Computed values

Hf$_2$ON$_2$ (P1), Tb replacing Hf, 1a site at x = 0.53, y = 0.76, z = 0.72, growth conditions giving the lowest defect formation energy; r2SCAN with HSE06 band edges (remark: further charges may be stable); E$_f$(q = -1, E$_F$ = E$_{VBM}$) 3.15 eV